Compound, Symmetry, Case, Functional, Result, experiment
Na5H4F, R-3m, +1% (0001) biaxial strain, hybrid DFT (HSE06), computed smallest valence-to-conduction band gap at the same k-point 5.367 eV; strain energy 0.416 meV per atom; mean biaxial stress (tension positive) 0.625 GPa, -
Sr3MgFe2O9, P3m1, -, TASK, computed smallest valence-to-conduction band gap at the same k-point 0.931 eV, -
Bi2SbGaS6, R3m, at 1.5 GPa, rVV10, computed smallest valence-to-conduction band gap at the same k-point 0.431 eV, -
MgHg3SSe2Te, Cm, -, hybrid DFT (HSE06), computed smallest valence-to-conduction band gap at the same k-point 0.804 eV, -
PbSi5, C2/m, -, HLE16, computed smallest valence-to-conduction band gap at the same k-point 0.542 eV, -
ZnS, P6_3mc, at 2.5 GPa, GLLB-SC, computed smallest valence-to-conduction band gap at the same k-point 3.733 eV, "ZnS (sphalerite, F-43m) at ambient pressure: band gap 3.6 eV (at Γ)"
InGaCdO4, R3m, -, DD-RSH-CAM, computed smallest valence-to-conduction band gap at the same k-point 3.048 eV, -
Mg2SnGeS6, R3, -, DFT-PBEsol, computed smallest valence-to-conduction band gap at the same k-point 1.247 eV, -